crystal & symmetry & case & theory & specific surface energy [J/m2] \\
\hline
Sc2Ta3Ge4 & Pnma & (010) surface & r2SCAN meta-GGA & 1.66 \\
La4RhIn & C2/c & (001) surface, 11.2 Å film & r2SCAN meta-GGA & 0.84 \\
Mg$_{8}$PdPt$_{2}$(123) surface & Immm & - & r2SCAN meta-GGA & 0.99 \\
BaSeO$_{3}$ (barium selenite) & P2$_{1}$/m & (100)-oriented surface & r2SCAN meta-GGA & 0.38 \\